Simulation summary

When SrPdAg [Imma] is calculated with r2SCAN, the conventional cell volume (Z = 4) is 261.2 Å³.

We ran r²SCAN+rVV10 on BaTa2Se4 [Pbcn] and found that its conventional cell volume (28 atoms) is 695.8 Å³ and its volume per atom is 24.85 Å³.

When LuCuSi [P63/mmc] is calculated with r2SCAN, the conventional cell volume is 104.2 Å³, the number of formula units Z is 2 and the volume per atom is 17.36 Å³.

We ran r2SCAN on IrZn4C3 [P-1] and found that its conventional cell volume is 814.1 Å³ and its number of formula units Z is 8.

We ran PBE on NaCl-type lanthanum monoxide and found that its conventional cell volume (8 atoms) is 137.6 Å³.

We ran HSE06+D3(BJ) on HfSn3S3Se5 [P3m1] and found that its conventional cell volume is 280.6 Å³ and its number of formula units Z is 1.

We ran r2SCAN on CuAs [P63/mmc] and found that its conventional cell volume is 63.12 Å³, its number of formula units Z is 2 and its volume per atom is 15.78 Å³.

When MnNi2Li [Fm-3m] is calculated with r2SCAN, the conventional cell volume (Z = 4) is 183.7 Å³ and the volume per atom is 11.48 Å³.

We ran r²SCAN+U on NiMnF6 [R-3] and found that its conventional cell volume (hexagonal axes, Z = 3) is 275.0 Å³.

We ran r2SCAN on PtInAl [F-43m] and found that its conventional cell volume is 235.9 Å³, its number of formula units Z is 4 and its volume per atom is 19.65 Å³.

When Mg4Te3O [P-43m] is calculated with SevenNet-0 (machine-learned potential), the conventional cell volume (Z = 1) is 220.0 Å³.

When CeRh3 [Pm-3m] is calculated with BLYP, the conventional cell volume is 71.28 Å³, the number of atoms in the cell is 4 and the volume per atom is 17.82 Å³.

We ran PBEsol on LaCuSe2 [P63/mmc] and found that its conventional cell volume is 260.6 Å³ and its number of formula units Z is 2.

We ran LDA on B2NP [P3m1] and found that its conventional cell volume is 34.04 Å³ and its number of atoms in the cell is 4.

When AuIn3P2Te2 [P-4m2] is calculated with PBEsol, the conventional cell volume is 230.9 Å³, the number of atoms in the cell is 8 and the volume per atom is 28.87 Å³.

When As3SeCl [P31m] is calculated with r²SCAN+D4, the conventional cell volume is 417.4 Å³, the number of atoms in the cell is 15 and the volume per atom is 27.83 Å³.

When Pb4STe3 [P4/mmm] is calculated with HSE06, the conventional cell volume (8 atoms) is 261.7 Å³.

When Zr2IrRuNi2Si4 [C222] is calculated with PET-OMat-S (machine-learned potential), the conventional cell volume (20 atoms) is 294.7 Å³.

When PdTe (palladium monotelluride) [F-43m] is calculated with PBEsol, the conventional cell volume (Z = 4) is 210.0 Å³.

When Sr2ZrTiO6 [Fm-3m] is calculated with PBE, the conventional cell volume is 533.6 Å³ and the number of formula units Z is 4.

When Na2LiInBrCl5 [P1] is calculated with r2SCAN, the conventional cell volume (Z = 1) is 258.3 Å³.

We ran PBEsol on Hf2ZrSi3N8 [P1] and found that its conventional cell volume (Z = 1) is 161.4 Å³.

We ran MACE-MPA-0 (machine-learned potential) on PdAg2Se [Cmcm] and found that its conventional cell volume is 305.2 Å³, its number of atoms in the cell is 16 and its volume per atom is 19.08 Å³.

We ran r²SCAN+rVV10 on Na2AuSb [Cmcm] and found that its conventional cell volume (Z = 4) is 401.8 Å³.